Formula & Symmetry & Functional & Result \\
\hline
LiPa8S17 & C2/m & r2SCAN meta-GGA & distance to the convex hull 0.0 meV per atom; cohesive energy per atom 5.85 eV/atom; Fermi-level density of states 0.42 per eV per atom; bare electronic specific heat coefficient γ 26.0 mJ/(mol K²); mass density 6.85 g cm⁻³; heat of formation with spin-orbit effects included -1.906 eV/atom \\
NbRuIrPt & No. 47 & r2SCAN meta-GGA & distance to the convex hull 5 meV per atom; cohesive energy per atom 6.97 eV/atom; Fermi-level density of states 0.38 per eV per atom; bare electronic specific heat coefficient γ 3.64 mJ/(mol K²); mass density 16.22 g cm⁻³; heat of formation with spin-orbit effects included -0.580 eV/atom \\
Sr$_2$Zn$_4$Ge$_3$Bi & No. 115 & r2SCAN meta-GGA & distance to the convex hull 70 meV per atom; cohesive energy per atom 2.71 eV/atom; Fermi-level density of states 0.18 per eV per atom; bare electronic specific heat coefficient γ 4.1 mJ/(mol K²); mass density 6.50 g cm⁻³; heat of formation with spin-orbit effects included -0.359 eV/atom \\
RuAu$_{2}$F$_{8}$ & P$\bar{1}$, triclinic & r2SCAN+rVV10 & distance to the convex hull 47 meV per atom; cohesive energy per atom 3.39 eV/atom; Fermi-level density of states 0.12 per eV per atom; bare electronic specific heat coefficient γ 3.2 mJ/(mol K²); mass density 6.84 g cm⁻³; heat of formation with spin-orbit effects included -1.443 eV/atom \\
La$_6$Ag$_3$Al & No. 11 & r2SCAN meta-GGA & distance to the convex hull 42 meV per atom; cohesive energy per atom 3.80 eV/atom; Fermi-level density of states 0.93 per eV per atom; bare electronic specific heat coefficient γ 21.9 mJ/(mol K²); mass density 6.66 g cm⁻³ \\
Ti$_2$Zn$_2$Al & No. 65 & r2SCAN meta-GGA & distance to the convex hull 21 meV per atom; cohesive energy per atom 3.51 eV/atom; Fermi-level density of states 0.46 per eV per atom; bare electronic specific heat coefficient γ 5.45 mJ/(mol K²); mass density 5.46 g cm⁻³ \\
Ba$_2$Au$_4$In$_3$Sb & No. 115 & r2SCAN meta-GGA & distance to the convex hull 89 meV per atom; cohesive energy per atom 3.39 eV/atom; Fermi-level density of states 0.63 per eV per atom; bare electronic specific heat coefficient γ 14.9 mJ/(mol K²); mass density 9.53 g cm⁻³; heat of formation with spin-orbit effects included -0.650 eV/atom \\
HfFe & No. 221 & r2SCAN meta-GGA & distance to the convex hull 61 meV per atom; cohesive energy per atom 5.64 eV/atom; Fermi-level density of states 0.34 per eV per atom; bare electronic specific heat coefficient γ 1.60 mJ/(mol K²); mass density 12.66 g cm⁻³; heat of formation with spin-orbit effects included -0.144 eV/atom \\
AuGeSe & No. 29 & r2SCAN meta-GGA & distance to the convex hull 38 meV per atom; cohesive energy per atom 3.40 eV/atom; Fermi-level density of states 0.47 per eV per atom; bare electronic specific heat coefficient γ 3.30 mJ/(mol K²); mass density 9.14 g cm⁻³; heat of formation with spin-orbit effects included -0.129 eV/atom \\
Ba$_4$Nb$_3$O$_{10}$ & No. 139 & r2SCAN meta-GGA & distance to the convex hull 0.0 meV per atom; cohesive energy per atom 6.37 eV/atom; Fermi-level density of states 0.26 per eV per atom; bare electronic specific heat coefficient γ 10.2 mJ/(mol K²); mass density 6.54 g cm⁻³ \\
VCr$_3$ & No. 123 & r2SCAN meta-GGA & distance to the convex hull 27 meV per atom; cohesive energy per atom 3.76 eV/atom; Fermi-level density of states 0.57 per eV per atom; bare electronic specific heat coefficient γ 5.40 mJ/(mol K²); mass density 6.69 g cm⁻³ \\
Hf3ZrBi4 & Pmmn & r2SCAN+rVV10 & distance to the convex hull 50 meV per atom; cohesive energy per atom 4.82 eV/atom; Fermi-level density of states 0.58 per eV per atom; bare electronic specific heat coefficient γ 10.88 mJ/(mol K²); mass density 11.83 g cm⁻³; heat of formation with spin-orbit effects included -0.288 eV/atom \\
Sr$_2$Ni$_3$PtSb$_4$ & No. 115 & r2SCAN meta-GGA & distance to the convex hull 27 meV per atom; cohesive energy per atom 3.98 eV/atom; Fermi-level density of states 0.55 per eV per atom; bare electronic specific heat coefficient γ 13.0 mJ/(mol K²); mass density 8.07 g cm⁻³; heat of formation with spin-orbit effects included -0.627 eV/atom \\
Rh$_2$TaGa & No. 139 & r2SCAN meta-GGA & distance to the convex hull 0.0 meV per atom; cohesive energy per atom 6.14 eV/atom; Fermi-level density of states 0.28 per eV per atom; bare electronic specific heat coefficient γ 2.68 mJ/(mol K²); mass density 12.92 g cm⁻³; heat of formation with spin-orbit effects included -0.719 eV/atom \\
Zr$_2$Co$_3$Ni$_4$ & No. 69 & r2SCAN meta-GGA & distance to the convex hull 14 meV per atom; cohesive energy per atom 5.23 eV/atom; Fermi-level density of states 0.61 per eV per atom; bare electronic specific heat coefficient γ 12.96 mJ/(mol K²); mass density 8.55 g cm⁻³ \\
Hf$_2$Pd$_3$Cu & No. 99 & r2SCAN meta-GGA & distance to the convex hull 0.0 meV per atom; cohesive energy per atom 5.52 eV/atom; Fermi-level density of states 0.30 per eV per atom; bare electronic specific heat coefficient γ 4.26 mJ/(mol K²); mass density 12.5 g cm⁻³; heat of formation with spin-orbit effects included -0.702 eV/atom \\
Fe$_4$CuAl$_5$ & No. 123 & r2SCAN meta-GGA & distance to the convex hull 40 meV per atom; cohesive energy per atom 4.26 eV/atom; Fermi-level density of states 0.37 per eV per atom; bare electronic specific heat coefficient γ 8.8 mJ/(mol K²); mass density 5.66 g cm⁻³ \\
MnFe$_3$B$_4$ & No. 25 & r2SCAN meta-GGA & distance to the convex hull 2 meV per atom; cohesive energy per atom 5.57 eV/atom; Fermi-level density of states 0.42 per eV per atom; bare electronic specific heat coefficient γ 8.00 mJ/(mol K²); mass density 6.73 g cm⁻³ \\
Y$_3$Cu$_2$Zn$_7$ & No. 166 & r2SCAN meta-GGA & distance to the convex hull 53 meV per atom; cohesive energy per atom 2.88 eV/atom; Fermi-level density of states 0.54 per eV per atom; bare electronic specific heat coefficient γ 15.4 mJ/(mol K²); mass density 6.82 g cm⁻³ \\
Sc$_3$Hf$_2$Sb$_3$ & No. 193 & r2SCAN meta-GGA & distance to the convex hull 42 meV per atom; cohesive energy per atom 4.87 eV/atom; Fermi-level density of states 0.49 per eV per atom; bare electronic specific heat coefficient γ 9.28 mJ/(mol K²); mass density 7.93 g cm⁻³; heat of formation with spin-orbit effects included -0.817 eV/atom \\
Y$_3$Pd$_2$Ge$_4$ & No. 12 & r2SCAN meta-GGA & distance to the convex hull 22 meV per atom; cohesive energy per atom 4.94 eV/atom; Fermi-level density of states 0.32 per eV per atom; bare electronic specific heat coefficient γ 6.84 mJ/(mol K²); mass density 7.08 g cm⁻³ \\
SrRhGeH & No. 129 & r2SCAN meta-GGA & distance to the convex hull 4 meV per atom; cohesive energy per atom 4.14 eV/atom; Fermi-level density of states 0.19 per eV per atom; bare electronic specific heat coefficient γ 1.80 mJ/(mol K²); mass density 5.98 g cm⁻³ \\
SrCu4Ag & F-43m & r2SCAN meta-GGA & distance to the convex hull 107 meV per atom; cohesive energy per atom 3.37 eV/atom; Fermi-level density of states 0.53 per eV per atom; bare electronic specific heat coefficient γ 7.50 mJ/(mol K²); mass density 7.78 g cm⁻³ \\
Hf$_5$MnRh$_4$ & No. 123 & r2SCAN meta-GGA & distance to the convex hull 49 meV per atom; cohesive energy per atom 6.42 eV/atom; Fermi-level density of states 0.59 per eV per atom; bare electronic specific heat coefficient γ 13.9 mJ/(mol K²); mass density 13.37 g cm⁻³; heat of formation with spin-orbit effects included -0.745 eV/atom \\
Sc$_2$Al & No. 139 & r2SCAN meta-GGA & distance to the convex hull 64 meV per atom; cohesive energy per atom 4.19 eV/atom; Fermi-level density of states 0.94 per eV per atom; bare electronic specific heat coefficient γ 6.63 mJ/(mol K²); mass density 3.04 g cm⁻³ \\
ordered NiGe$_{0.75}$Si$_{0.25}$ & No. 11 & r2SCAN meta-GGA & distance to the convex hull 21 meV per atom; cohesive energy per atom 4.67 eV/atom; Fermi-level density of states 0.27 per eV per atom; bare electronic specific heat coefficient γ 1.28 mJ/(mol K²); mass density 7.71 g cm⁻³ \\
Sc$_4$Ga$_6$Al$_7$ & No. 229 & r2SCAN meta-GGA & distance to the convex hull 63 meV per atom; cohesive energy per atom 3.84 eV/atom; Fermi-level density of states 0.36 per eV per atom; bare electronic specific heat coefficient γ 14.4 mJ/(mol K²); mass density 4.43 g cm⁻³ \\
K$_3$SrNp$_2$O$_9$ & No. 164 & r2SCAN meta-GGA & distance to the convex hull 61 meV per atom; cohesive energy per atom 5.30 eV/atom; Fermi-level density of states 0.74 per eV per atom; bare electronic specific heat coefficient γ 26.4 mJ/(mol K²); mass density 5.55 g cm⁻³; heat of formation with spin-orbit effects included -2.767 eV/atom \\
Hf$_3$VMn$_8$ & No. 8 & r2SCAN meta-GGA & distance to the convex hull 84 meV per atom; cohesive energy per atom 4.23 eV/atom; Fermi-level density of states 0.62 per eV per atom; bare electronic specific heat coefficient γ 17.6 mJ/(mol K²); mass density 9.22 g cm⁻³; heat of formation with spin-orbit effects included -0.103 eV/atom \\
CoGa$_4$Al & No. 140 & r2SCAN meta-GGA & distance to the convex hull 36 meV per atom; cohesive energy per atom 3.42 eV/atom; Fermi-level density of states 0.38 per eV per atom; bare electronic specific heat coefficient γ 5.40 mJ/(mol K²); mass density 6.58 g cm⁻³ \\
HfZr$_4$C$_4$ & No. 87 & r2SCAN meta-GGA & distance to the convex hull 36 meV per atom; cohesive energy per atom 7.56 eV/atom; Fermi-level density of states 0.24 per eV per atom; bare electronic specific heat coefficient γ 5.04 mJ/(mol K²); mass density 7.54 g cm⁻³; heat of formation with spin-orbit effects included -0.936 eV/atom \\
Ca3Au8Bi & R3m & r2SCAN meta-GGA & distance to the convex hull 70 meV per atom; cohesive energy per atom 3.55 eV/atom; Fermi-level density of states 0.34 per eV per atom; bare electronic specific heat coefficient γ 9.7 mJ/(mol K²); mass density 12.37 g cm⁻³; heat of formation with spin-orbit effects included -0.570 eV/atom \\